First-principles data

CaPtSbO6 (P-31c, no. 163) / r²SCAN / vibrational Helmholtz free energy at 50 K 68 meV/atom / vibrational Helmholtz free energy at 100 K 66 meV/atom / vibrational Helmholtz free energy at 200 K 57 meV/atom / vibrational Helmholtz free energy at 298 K 41 meV/atom / vibrational Helmholtz free energy at 600 K -44 meV/atom / vibrational Helmholtz free energy at 1000 K -212 meV/atom
B8O (Cm, no. 8) / r²SCAN / ΔE(VB1–VB2) 0.65 eV